Calculated properties

## trigonal ordered Mg0.8Cd0.2Se (P3m1, trigonal), substitutional bismuth impurity at the selenium site
r²SCAN+rVV10, against HSE06's band edges results
defect's donor level, below the conduction-band bottom: 1.88 eV
defect's acceptor level, above the valence-band top: 1.58 eV
defect's deepest level, from the nearer band edge: 1.04 eV

## inverse spinel zinc orthostannate (Imma, orthorhombic), sodium interstitial
a hydrogen-like model (on r²SCAN's band mass) results
remark: a hydrogen-like estimate
defect's donor level, below the conduction-band bottom: 0.03 eV
defect's deepest level, from the nearer band edge: 0.03 eV

## N3SO2F (Cc), C on N's site
r²SCAN+rVV10, against HSE06's band edges results
defect's donor level, below the conduction-band bottom: 5.14 eV
defect's acceptor level, above the valence-band top: 2.97 eV
defect's deepest level, from the nearer band edge: 2.97 eV
peak of the defect's emission: 2.38 eV
defect's classical barrier to capture: 1.94 eV

## wurtzite-derived zinc silicon nitride, substitutional carbon impurity at the nitrogen site
r²SCAN+rVV10, against HSE06's band edges results
defect's donor level, below the conduction-band bottom: 4.09 eV
defect's acceptor level, above the valence-band top: 1.86 eV
defect's deepest level, from the nearer band edge: 1.86 eV
peak energy of the acceptor's emission: 2.44 eV
defect's classical barrier to capture: 2.43 eV